Q: What does PET-OMAD-S (machine-learned potential) give for InGa2NAs2 (Cm)?
A: The lowest ω_opt(Γ) (< 0 if imaginary) is 61.36 cm-1, the average linear CTE at 300 K is 7.523 ×10⁻⁶ K⁻¹, the overall Grueneisen parameter (T = 300 K) is 0.946, the heat capacity C_p at 300 K is 135.06 J/(mol K) and the S at 298.15 K is 185.28 J/(mol K).

Task: estimate the DFT-r2SCAN result for YFeCo₂ (R3̄m, #166).
Answer: formation energy relative to the convex hull 49 meV atom⁻¹, cohesive energy per atom 4.68 eV atom⁻¹, electronic density of states at the Fermi level N(E_F) 0.63 per eV per atom, Sommerfeld constant without mass enhancement 5.96 mJ/(mol K²) and ρ 7.31 g/cc

Q: What does DFT-r2SCAN give for Ca2La3Pt2 (C2/m)?
A: The formation energy relative to the convex hull is 34 meV atom⁻¹, the cohesive energy per atom is 4.65 eV atom⁻¹, the electronic density of states at the Fermi level N(E_F) is 0.70 per eV per atom, the Sommerfeld constant without mass enhancement is 11.48 mJ/(mol K²), the ρ is 6.61 g/cc and the DFT+SOC formation energy is -0.732 eV atom⁻¹.

Q: What does DFT-r2SCAN give for La₃Rh₇Ge₂ (R3̄m, #166)?
A: The formation energy relative to the convex hull is 42 meV atom⁻¹, the cohesive energy per atom is 5.58 eV atom⁻¹, the electronic density of states at the Fermi level N(E_F) is 0.84 per eV per atom, the Sommerfeld constant without mass enhancement is 23.8 mJ/(mol K²) and the ρ is 9.74 g/cc.

Task: estimate the DFT-r2SCAN result for ScZr₄Ti (C2/c, #15).
Answer: formation energy relative to the convex hull 97 meV atom⁻¹, cohesive energy per atom 5.16 eV atom⁻¹, electronic density of states at the Fermi level N(E_F) 1.06 per eV per atom, Sommerfeld constant without mass enhancement 14.94 mJ/(mol K²) and ρ 5.62 g/cc

Q: What does DFT-r2SCAN give for CePd₃Ga₈ (R3̄m, #166)?
A: The formation energy relative to the convex hull is 8 meV atom⁻¹, the cohesive energy per atom is 3.83 eV atom⁻¹, the electronic density of states at the Fermi level N(E_F) is 0.25 per eV per atom, the Sommerfeld constant without mass enhancement is 7.2 mJ/(mol K²) and the ρ is 8.35 g/cc.

Task: estimate the r²SCAN+rVV10 result for RbSc5Te8 (C2/m).
Answer: vibrational entropy S_vib at T = 50 K 98 J/(mol K), vibrational entropy S_vib at T = 100 K 244 J/(mol K), vibrational entropy S_vib at T = 200 K 448 J/(mol K), vibrational entropy S_vib at T = 298 K 580 J/(mol K), vibrational entropy S_vib at T = 600 K 819 J/(mol K) and vibrational entropy S_vib at T = 1000 K 995 J/(mol K)

Q: What does DFT-r2SCAN give for La₆Ge₂Si (Immm, #71)?
A: The formation energy relative to the convex hull is 96 meV atom⁻¹, the cohesive energy per atom is 4.62 eV atom⁻¹, the electronic density of states at the Fermi level N(E_F) is 0.74 per eV per atom, the Sommerfeld constant without mass enhancement is 15.57 mJ/(mol K²) and the ρ is 6.19 g/cc.